Simulation summary

Ba3PtAu intermetallic (space group #12) by r2SCAN => CIE L* 66, a* value 9, CIELAB b* 14, chroma in the CIE L*a*b* colour space 17
Y5In2Bi2 (space group Cmce) by r2SCAN+rVV10 => magnitude of the Bi quadrupole coupling constant 55.5 MHz, position of the highest-frequency peak in the bismuth NQR spectrum 8.63 MHz